Task: estimate the r²SCAN result for Pd8Sn2Te (I4/mmm).
Answer: real permittivity ε′ at 633 nm -9.3 and ε_2 at 633 nm 18

Q: What does GGA-PBEsol give for In4AuCuSc6 (#139)?
A: The lowest ω_opt(Γ) (< 0 if imaginary) is 14.45 cm-1.

Q: What does r²SCAN with HSE06 band edges give for interstitial Br in RbSbBrF3 (#2) (at the defect's most favorable μ limit)?
A: The defect formation energy ΔH_D,q (q = +1, E_F = E_V) is 0.96 eV, the defect formation energy ΔH_D,q (q = 0, E_F = E_V) is 2.39 eV and the defect formation energy ΔH_D,q (q = -1, E_F = E_V) is 4.02 eV.

Task: estimate the HSE result for the (10-10) facet of AlFe3Sc2 (#194) (12.9 Å slab).
Answer: magnetization M 0.9 μB per atom